Calculated properties

Calculations on tetragonal Ag₂CuGa₂ (I4mm) with DFT-r2SCAN yield a volume of the conventional unit cell of 157.8 Å³, a number of formula units Z of 2 and a volume per atom of 15.78 Å³.

With DFT-PBEsol, we obtain for monoclinic HfSn₃O₈ (P2/m) a unit cell volume of 147.1 Å³, a number of formula units Z of 1 and a volume per atom of 12.26 Å³.

Calculations on cubic Ag (Fm3̄m) with DFT-r2SCAN yield a conventional cell volume of 69.17 Å³ and a number of atoms in the cell of 4.

Calculations on Y6RhTe5 (C2/m) with r²SCAN+rVV10 yield a unit cell volume (24 atoms) of 693.8 Å³.

Calculations on rhombohedral Sc₂Co₂Zn₁₅ (R3̄m) with DFT-r2SCAN yield a unit cell volume (hexagonal axes, 57 atoms) of 827.1 Å³.

With DFT-r2SCAN, we obtain for orthorhombic BeAl₂SiO₆ (Pmna) a unit cell volume of 340.8 Å³, a number of atoms in the cell of 40 and a volume per atom of 8.520 Å³.

Calculations on Mg2Ni5B4 (Fmmm) with DFT-r2SCAN yield a cell volume V (Z = 4) of 458.5 Å³.

With DFT-r2SCAN, we obtain for trigonal Li₆O₂(O₂) (P3̄m1) a unit cell volume of 83.90 Å³ and a number of atoms in the cell of 10.

Calculations on ilmenite-type ZnTiO3 (R-3) with SG4 yield a unit-cell volume (hexagonal axes, Z = 6) of 308.2 Å³.

Calculations on monoclinic Cu₂InScO₄ (P2/m) with DFT-r2SCAN yield a unit cell volume of 106.7 Å³ and a number of atoms in the cell of 8.

With r²SCAN+rVV10, we obtain for hexagonal Cs₅LiBi₂ (P6₃/mmc) a unit-cell volume of 830.1 Å³, a number of formula units Z of 2 and a volume per atom of 51.88 Å³.

With DFT-HSE06, we obtain for Cs4OBr2 (I4/mmm) a unit cell volume of 617.8 Å³ and a number of formula units Z of 2.

With DFT-r2SCAN, we obtain for orthorhombic TlCuMn₃Se₄ (Cmme) a unit cell volume (36 atoms) of 938.5 Å³.

With DFT-PBE, we obtain for hexagonal CaMgCuS₃ (P6̄2m) a unit-cell volume (Z = 2) of 252.4 Å³.

Calculations on monoclinic PtGa₂O₅ (C2/m) with DFT-HSE06 yield a conventional cell volume (Z = 4) of 390.7 Å³.

With DFT-r2SCAN, we obtain for trigonal FeNi₂Al₃ (P3̄m1) a unit-cell volume of 71.10 Å³ and a number of formula units Z of 1.

Calculations on rhombohedral Pu₂Br₄F (R3̄m) with r²SCAN+U yield a volume of the conventional unit cell (hexagonal axes) of 610.9 Å³ and a number of atoms in the cell of 21.

With DFT-PBEsol, we obtain for monoclinic Y₂ThRu₆ (C2/c) a conventional cell volume of 1264 Å³, a number of formula units Z of 8 and a volume per atom of 17.55 Å³.

With BEEF-vdW, we obtain for tetragonal Rb₅RhTeO₂ (P4/mmm) a cell volume (9 atoms) of 325.7 Å³ and a volume per atom of 36.19 Å³.

Calculations on HfMoC (R3m) with DFT-PBEsol yield a volume of the unit cell (hexagonal axes) of 125.0 Å³, a number of formula units Z of 3 and a volume per atom of 13.89 Å³.

Calculations on cubic BSb with DFT (LDA) yield a unit cell volume of 139.2 Å³ and a number of atoms in the cell of 8.

Calculations on cubic perovskite PbSnO₃ with DFT-PBEsol yield a conventional cell volume of 67.30 Å³, a number of formula units Z of 1 and a volume per atom of 13.46 Å³.

With r²SCAN+rVV10, we obtain for tetragonal Ba₃CaZr₄O₁₂ (I4mm) a volume of the unit cell of 574.4 Å³ and a number of formula units Z of 2.

Calculations on Al2BNAs2 (Cm) with DFT-PBEsol yield a unit-cell volume (Z = 2) of 181.8 Å³.

Calculations on Ta2Nb3C5 (Amm2) with DFT-PBE yield a unit-cell volume of 232.3 Å³, a number of formula units Z of 2 and a volume per atom of 11.61 Å³.

Calculations on orthorhombic Co₃Au₃Al₂ (Fmmm) with MACE-MPA-0 (machine-learned potential) yield a volume of the conventional unit cell of 457.6 Å³ and a number of formula units Z of 4.

Calculations on monoclinic BeAl₄SbAs₃Te (Cm) with DFT-r2SCAN yield a unit cell volume (Z = 2) of 481.4 Å³.

With SevenNet-l3i5 (machine-learned potential), we obtain for cubic ZrPtNi₄ (F4̄3m) a cell volume V (Z = 4) of 313.3 Å³.

Calculations on cubic VCo₂Al (Fm3̄m) with PET-OMat-S (machine-learned potential) yield a volume of the conventional unit cell (Z = 4) of 190.4 Å³.

With MACE-MPA-0 (machine-learned potential), we obtain for monoclinic CaAg₂SiSe₂S₂ (C2) a unit cell volume (16 atoms) of 365.5 Å³ and a volume per atom of 22.85 Å³.

Calculations on trigonal MoNiP₈ (P3̄1c) with DFT-r2SCAN yield a unit cell volume of 295.0 Å³ and a number of atoms in the cell of 20.

With r²SCAN+rVV10, we obtain for trigonal Ga₃B₃N₅Sb (P3m1) a volume of the unit cell of 127.2 Å³ and a number of formula units Z of 1.